Computed values

## SrCa4Te5 in I4/mmm, electrons
r2SCAN+SOC results
absolute Seebeck coefficient S(T = 900 K) at doping level N = 1e+18 cm⁻³: -626 μV K⁻¹
absolute Seebeck coefficient S(T = 900 K) at doping level N = 1e+19 cm⁻³: -429 μV K⁻¹
absolute Seebeck coefficient S(T = 900 K) at doping level N = 1e+20 cm⁻³: -236 μV K⁻¹
absolute Seebeck coefficient S(T = 900 K) at doping level N = 1e+21 cm⁻³: -82 μV K⁻¹

## YBiS3 in P21/m, hole carriers
HSE06+SOC results
absolute Seebeck coefficient S(T = 900 K) at doping level N = 1e+18 cm⁻³: 618 μV K⁻¹
absolute Seebeck coefficient S(T = 900 K) at doping level N = 1e+19 cm⁻³: 420 μV K⁻¹
absolute Seebeck coefficient S(T = 900 K) at doping level N = 1e+20 cm⁻³: 230 μV K⁻¹
absolute Seebeck coefficient S(T = 900 K) at doping level N = 1e+21 cm⁻³: 89 μV K⁻¹

## MgIn2Te2Se2 in C2, hole carriers
HSE06+SOC results
absolute Seebeck coefficient S(T = 900 K) at doping level N = 1e+18 cm⁻³: 660 μV K⁻¹
absolute Seebeck coefficient S(T = 900 K) at doping level N = 1e+19 cm⁻³: 464 μV K⁻¹
absolute Seebeck coefficient S(T = 900 K) at doping level N = 1e+20 cm⁻³: 277 μV K⁻¹
absolute Seebeck coefficient S(T = 900 K) at doping level N = 1e+21 cm⁻³: 122 μV K⁻¹

## Hf2TiNi2Pd2As4 in Pm, hole carriers
r2SCAN+SOC results
remark: The undoped crystal's own electrons and holes change the coefficient by 10 μV/K or more up to 10²⁰ per cm³ at 300 K, up to 10²¹ at 600 K and up to 10²¹ at 900 K, and the second set's often at heavier doping and lower temperature too. Those values, of which some even have their sign reversed, hang on the overlap, and on giving electrons and holes the same relaxation time. r2SCAN can close a real gap. HSE06 gives these bands no gap
absolute Seebeck coefficient S(T = 900 K) at doping level N = 1e+18 cm⁻³: -3 μV K⁻¹
absolute Seebeck coefficient S(T = 900 K) at doping level N = 1e+19 cm⁻³: -3 μV K⁻¹
absolute Seebeck coefficient S(T = 900 K) at doping level N = 1e+20 cm⁻³: 3 μV K⁻¹
absolute Seebeck coefficient S(T = 900 K) at doping level N = 1e+21 cm⁻³: 36 μV K⁻¹

## CsLuCdTe3 in Cmcm, hole carriers
HSE06+SOC results
absolute Seebeck coefficient S(T = 900 K) at doping level N = 1e+18 cm⁻³: 574 μV K⁻¹
absolute Seebeck coefficient S(T = 900 K) at doping level N = 1e+19 cm⁻³: 377 μV K⁻¹
absolute Seebeck coefficient S(T = 900 K) at doping level N = 1e+20 cm⁻³: 193 μV K⁻¹
absolute Seebeck coefficient S(T = 900 K) at doping level N = 1e+21 cm⁻³: 59 μV K⁻¹

## Si2TeSe3 in Cm, electrons
r2SCAN+SOC results
absolute Seebeck coefficient S(T = 900 K) at doping level N = 1e+18 cm⁻³: -594 μV K⁻¹
absolute Seebeck coefficient S(T = 900 K) at doping level N = 1e+19 cm⁻³: -397 μV K⁻¹
absolute Seebeck coefficient S(T = 900 K) at doping level N = 1e+20 cm⁻³: -210 μV K⁻¹
absolute Seebeck coefficient S(T = 900 K) at doping level N = 1e+21 cm⁻³: -89 μV K⁻¹

## CdIn4Sb4Se in R3m, electrons in the conduction band
r2SCAN+SOC results
remark: The undoped crystal's own electrons and holes change the coefficient by 10 μV/K or more up to 10¹⁸ per cm³ at 300 K, up to 10¹⁸ at 600 K and up to 10¹⁹ at 900 K, and the second set's often at heavier doping and lower temperature too. Those values hang on the gap, and on giving electrons and holes the same relaxation time. r2SCAN can close a real gap. HSE06 gives these bands a gap of 0.09 eV
absolute Seebeck coefficient S(T = 900 K) at doping level N = 1e+18 cm⁻³: -68 μV K⁻¹
absolute Seebeck coefficient S(T = 900 K) at doping level N = 1e+19 cm⁻³: -104 μV K⁻¹

## Ca(AsF6)2 in P-4m2, holes
HSE06+SOC results
remark: The holes are so heavy that they may hop rather than move in bands, which the calculation assumes
absolute Seebeck coefficient S(T = 900 K) at doping level N = 1e+18 cm⁻³: 884 μV K⁻¹
absolute Seebeck coefficient S(T = 900 K) at doping level N = 1e+19 cm⁻³: 685 μV K⁻¹
absolute Seebeck coefficient S(T = 900 K) at doping level N = 1e+20 cm⁻³: 487 μV K⁻¹
absolute Seebeck coefficient S(T = 900 K) at doping level N = 1e+21 cm⁻³: 289 μV K⁻¹